Computed values

Formula	Symmetry	Functional	Volume of the unit cell [Å³]	Number of formula units Z
cubic NbRuTa2	Fm-3m	r2SCAN+SOC	265.0	4